Fr2PSe5 (space group P-1) | r2SCAN+rVV10 | EFG V_zz (P) 3.26 ×10²¹ V/m² | η of the EFG at P 0.45
AgRhS2 (space group P21/m) | r2SCAN meta-GGA | EFG V_zz (Ag) -20.5 ×10²¹ V/m² | η of the EFG at Ag 0.02 | EFG V_zz (Rh) 4.98 ×10²¹ V/m² | η of the EFG at Rh 0.02
Na3TeO3F3 (space group R3) | r2SCAN meta-GGA | EFG V_zz (Te) 28.9 ×10²¹ V/m² | η of the EFG at Te 0.00 | EFG V_zz (O) 14.6 ×10²¹ V/m² | η of the EFG at O 0.06 | abs(C_Q) for O 9.01 MHz | position of the highest-frequency peak in the oxygen NQR spectrum 2.70 MHz
Ti2TaRh3 (space group P2/m) | r2SCAN meta-GGA | EFG V_zz (Ti) 1.00 ×10²¹ V/m² | η of the EFG at Ti 0.65 | abs(C_Q) for Ti 5.98 MHz | position of the highest-frequency peak in the titanium NQR spectrum 1.22 MHz | EFG V_zz (Ta) 5.04 ×10²¹ V/m² | η of the EFG at Ta 0.04
PaRuPH (space group P4/nmm) | r2SCAN meta-GGA | EFG V_zz (Ru) -0.93 ×10²¹ V/m² | η of the EFG at Ru 0.00 | abs(C_Q) for Ru 10.4 MHz | position of the highest-frequency peak in the ruthenium NQR spectrum 3.12 MHz | EFG V_zz (P) 0.62 ×10²¹ V/m² | η of the EFG at P 0.00
Zr3Sn2 (space group P4/mbm) | r2SCAN meta-GGA | EFG V_zz (Sn) 9.16 ×10²¹ V/m² | η of the EFG at Sn 0.70
BaAgAuIn (space group R3m) | r2SCAN meta-GGA | EFG V_zz (Ba) -9.23 ×10²¹ V/m² | η of the EFG at Ba 0.00 | abs(C_Q) for Ba 52.7 MHz | position of the highest-frequency peak in the barium NQR spectrum 26.3 MHz | EFG V_zz (Ag) 12.6 ×10²¹ V/m² | η of the EFG at Ag 0.00
Ra2ScWO6 (space group R-3m) | r2SCAN+U | EFG V_zz (W) -29.0 ×10²¹ V/m² | η of the EFG at W 0.00 | EFG V_zz (O) 3.12 ×10²¹ V/m² | η of the EFG at O 0.69 | abs(C_Q) for O 1.93 MHz | position of the highest-frequency peak in the oxygen NQR spectrum 0.538 MHz
TaCr2 (space group Fd-3m) | r2SCAN meta-GGA | EFG V_zz (Ta) 0.00 ×10²¹ V/m² | EFG V_zz (Cr) -1.68 ×10²¹ V/m² | η of the EFG at Cr 0.00 | abs(C_Q) for Cr 6.10 MHz | position of the highest-frequency peak in the chromium NQR spectrum 3.05 MHz
In2PaNbO8 (space group Cmmm) | r2SCAN meta-GGA | EFG V_zz (In) -6.02 ×10²¹ V/m² | η of the EFG at In 0.14 | abs(C_Q) for In 112 MHz | position of the highest-frequency peak in the indium NQR spectrum 18.7 MHz | EFG V_zz (Pa) 64.9 ×10²¹ V/m² | η of the EFG at Pa 0.43
CaNi4Ga (space group Cmmm) | r2SCAN meta-GGA | EFG V_zz (Ca) 3.07 ×10²¹ V/m² | η of the EFG at Ca 0.50 | abs(C_Q) for Ca 3.03 MHz | position of the highest-frequency peak in the calcium NQR spectrum 0.631 MHz | EFG V_zz (Ga) 8.43 ×10²¹ V/m² | η of the EFG at Ga 0.74
Y4ScTe5 (space group I4/mmm) | r2SCAN+rVV10 | EFG V_zz (Sc) -0.74 ×10²¹ V/m² | η of the EFG at Sc 0.00 | abs(C_Q) for Sc 3.95 MHz | position of the highest-frequency peak in the scandium NQR spectrum 0.847 MHz
SrAl2Br8 (space group P2/c) | r2SCAN+rVV10 | EFG V_zz (Sr) -0.75 ×10²¹ V/m² | η of the EFG at Sr 0.71 | abs(C_Q) for Sr 5.52 MHz | position of the highest-frequency peak in the strontium NQR spectrum 0.882 MHz | EFG V_zz (Al) -0.48 ×10²¹ V/m² | η of the EFG at Al 0.25
Ta6CrGa2 (space group P-62m) | r2SCAN meta-GGA | EFG V_zz (Cr) 5.44 ×10²¹ V/m² | η of the EFG at Cr 0.00 | abs(C_Q) for Cr 19.7 MHz | position of the highest-frequency peak in the chromium NQR spectrum 9.86 MHz | EFG V_zz (Ga) 7.52 ×10²¹ V/m² | η of the EFG at Ga 0.00
Ba3SrBi6Se13 (space group P21/m) | r2SCAN+rVV10 | EFG V_zz (Sr) 1.74 ×10²¹ V/m² | η of the EFG at Sr 0.49 | abs(C_Q) for Sr 12.8 MHz | position of the highest-frequency peak in the strontium NQR spectrum 2.10 MHz
YZnAlGe2 (space group P3m1) | r2SCAN meta-GGA | EFG V_zz (Y) 0.61 ×10²¹ V/m² | η of the EFG at Y 0.00 | EFG V_zz (Zn) 2.23 ×10²¹ V/m² | η of the EFG at Zn 0.00 | abs(C_Q) for Zn 6.59 MHz | position of the highest-frequency peak in the zinc NQR spectrum 1.98 MHz
C4H6Cl2CuN2O2 (space group Pc) | r2SCAN+rVV10 | EFG V_zz (Cu) -9.41 ×10²¹ V/m² | η of the EFG at Cu 0.24 | abs(C_Q) for Cu 50.1 MHz | position of the highest-frequency peak in the copper NQR spectrum 25.3 MHz
LaPt3Ge (space group I4mm) | r2SCAN meta-GGA | EFG V_zz (La) 2.91 ×10²¹ V/m² | η of the EFG at La 0.00 | abs(C_Q) for La 14.5 MHz | position of the highest-frequency peak in the lanthanum NQR spectrum 3.11 MHz | EFG V_zz (Ge) -6.42 ×10²¹ V/m² | η of the EFG at Ge 0.00
Au10Zn6Ga (space group P-31m) | r2SCAN meta-GGA | EFG V_zz (Zn) 3.62 ×10²¹ V/m² | η of the EFG at Zn 0.28 | abs(C_Q) for Zn 10.7 MHz | position of the highest-frequency peak in the zinc NQR spectrum 3.16 MHz | EFG V_zz (Ga) -1.86 ×10²¹ V/m² | η of the EFG at Ga 0.00
VPdAu2 (space group P21/m) | r2SCAN meta-GGA | EFG V_zz (V) 2.38 ×10²¹ V/m² | η of the EFG at V 0.50 | abs(C_Q) for V 2.99 MHz | position of the highest-frequency peak in the vanadium NQR spectrum 0.625 MHz | EFG V_zz (Pd) -3.38 ×10²¹ V/m² | η of the EFG at Pd 0.67
Rh3Bi2As2 (space group P21/c) | r2SCAN meta-GGA | EFG V_zz (Bi) 42.9 ×10²¹ V/m² | η of the EFG at Bi 0.39 | abs(C_Q) for Bi 438 MHz | position of the highest-frequency peak in the bismuth NQR spectrum 72.0 MHz | EFG V_zz (As) 14.8 ×10²¹ V/m² | η of the EFG at As 0.51
Sr3Ca3SnS8 (space group R-3m) | r2SCAN+rVV10 | EFG V_zz (Sr) -3.04 ×10²¹ V/m² | η of the EFG at Sr 0.98 | abs(C_Q) for Sr 22.5 MHz | position of the highest-frequency peak in the strontium NQR spectrum 3.43 MHz | EFG V_zz (Ca) 1.15 ×10²¹ V/m² | η of the EFG at Ca 0.62
YZnAsO (space group R-3m) | r2SCAN meta-GGA | EFG V_zz (As) 4.19 ×10²¹ V/m² | η of the EFG at As 0.00 | abs(C_Q) for As 31.5 MHz | position of the highest-frequency peak in the arsenic NQR spectrum 15.7 MHz | EFG V_zz (O) -2.26 ×10²¹ V/m² | η of the EFG at O 0.00
CaMg14FeO16 (space group P4/mmm) | r2SCAN+U | EFG V_zz (Ca) -4.23 ×10²¹ V/m² | η of the EFG at Ca 0.00 | abs(C_Q) for Ca 4.17 MHz | position of the highest-frequency peak in the calcium NQR spectrum 0.894 MHz | EFG V_zz (Fe) 20.1 ×10²¹ V/m² | η of the EFG at Fe 0.00
C12H11NO2S (space group P-1) | r2SCAN+rVV10 | EFG V_zz (N) -7.61 ×10²¹ V/m² | η of the EFG at N 0.27 | abs(C_Q) for N 3.76 MHz | position of the highest-frequency peak in the nitrogen NQR spectrum 3.08 MHz | EFG V_zz (S) -23.3 ×10²¹ V/m² | η of the EFG at S 0.82
Na3BP2 (space group P21/c) | r2SCAN meta-GGA | EFG V_zz (B) -3.04 ×10²¹ V/m² | η of the EFG at B 0.06 | abs(C_Q) for B 2.98 MHz | position of the highest-frequency peak in the boron NQR spectrum 1.49 MHz
Sc3Co7Ga2 (space group R-3m) | r2SCAN meta-GGA | EFG V_zz (Ga) -8.26 ×10²¹ V/m² | η of the EFG at Ga 0.00 | abs(C_Q) for Ga 34.2 MHz | position of the highest-frequency peak in the gallium NQR spectrum 17.1 MHz
C10H13N5OS (space group C2) | r2SCAN+rVV10 | EFG V_zz (O) 17.5 ×10²¹ V/m² | η of the EFG at O 0.76 | abs(C_Q) for O 10.8 MHz | position of the highest-frequency peak in the oxygen NQR spectrum 2.98 MHz | EFG V_zz (S) 22.4 ×10²¹ V/m² | η of the EFG at S 0.46
TaZn3Ga3 (space group R-3m) | r2SCAN meta-GGA | EFG V_zz (Ta) -3.34 ×10²¹ V/m² | η of the EFG at Ta 0.00 | abs(C_Q) for Ta 256 MHz | position of the highest-frequency peak in the tantalum NQR spectrum 54.8 MHz | EFG V_zz (Zn) -8.42 ×10²¹ V/m² | η of the EFG at Zn 0.51
Ti6SnBi (space group Amm2) | r2SCAN meta-GGA | EFG V_zz (Sn) 3.50 ×10²¹ V/m² | η of the EFG at Sn 0.60 | EFG V_zz (Bi) 8.10 ×10²¹ V/m² | η of the EFG at Bi 0.01 | abs(C_Q) for Bi 82.6 MHz | position of the highest-frequency peak in the bismuth NQR spectrum 13.8 MHz
Y3Pd2Ga3Ge (space group P-62m) | r2SCAN meta-GGA | EFG V_zz (Ga) -9.14 ×10²¹ V/m² | η of the EFG at Ga 0.43 | abs(C_Q) for Ga 37.8 MHz | position of the highest-frequency peak in the gallium NQR spectrum 19.5 MHz | EFG V_zz (Ge) 4.06 ×10²¹ V/m² | η of the EFG at Ge 0.00
TaNi8Rh6 (space group P-1) | r2SCAN meta-GGA | EFG V_zz (Ta) 6.40 ×10²¹ V/m² | η of the EFG at Ta 0.30 | abs(C_Q) for Ta 491 MHz | position of the highest-frequency peak in the tantalum NQR spectrum 104 MHz